formula	space group	functional	remark	net magnetic moment [μB per formula unit]
KMnCl3	Pm-3m	r2SCAN+U+rVV10	-	0.00
CrAs	Pnma	B3LYP	in its own antiferromagnetic order	0.00
Li₂CaSc₂O₅	#8	HSE06 hybrid DFT	-	0.00
GeIrO₄	#113	r2SCANh	-	0.00
Sr2IrGa3	P-6m2	r2SCAN meta-GGA	-	0.00
MgNbMoO₆	#102	r2SCAN+U	-	1.00
ilmenite cobalt titanate	-	DFT (PBE)	-	0.00
KLiOs2O6	P63/mmc	r2SCAN meta-GGA	-	0.00
Y₅N₄F₂	#164	r2SCAN+rVV10	-	0.00
K2Cu2Te5	Cmcm	r2SCAN meta-GGA	-	0.00
LiFeH3	Pm-3m	r2SCAN meta-GGA	-	0.00
Sc6Ni2Rh	Immm	r2SCAN meta-GGA	-	0.00
Mo₂VReS₈	#187	HSE06 hybrid DFT	another spin order may be lower	1.86
CoRh₂IrAl₄	#166	r2SCAN meta-GGA	-	0.00
Cd₂AsSe₄F	#58	r2SCAN+rVV10	-	0.00
MnSi62S	R3m	r2SCAN meta-GGA	-	0.00
Sr₃Bi₂Se₆	#166	HSE06+D3	-	0.00
CsK₂Au₅	#194	r2SCAN meta-GGA	-	0.00
Mg₁₀Ti₄TaCO₉N₅	#156	r2SCAN meta-GGA	-	0.00
Ni₅Sb	#67	r2SCAN meta-GGA	-	0.00
Na₂Ca₆O₇	#164	r2SCAN meta-GGA	-	0.00
VMnFe₂Sb₂	#115	r2SCAN+rVV10	-	2.00
In₃Na₂TiO₆	#12	DFT (PBEsol)	another spin order may be lower	1.07
Al₄CON₂	#6	HSE06 hybrid DFT	-	0.00
Sc₆V₂₄C₂₅	#12	r2SCAN meta-GGA	-	0.00
HfCd	#129	r2SCAN meta-GGA	-	0.00
Fe3Al2Si4	Cmcm	r2SCAN+rVV10	-	0.00
Co₅Al	#189	HSE06 hybrid DFT	doubtful: the cells may be in different spin or electronic states, so their differences needn't come from the stated change	8.90
Co3Ge2S2	R-3m	DFT-LDA	-	0.48
Li₅Zn₄Si₄	#160	r2SCAN+rVV10	-	0.00
CeRh₃	#221	r2SCAN-L	-	0.00
Mn₃Pt₃Ni₂	#99	DFT (PBE)	not the ground state	12.40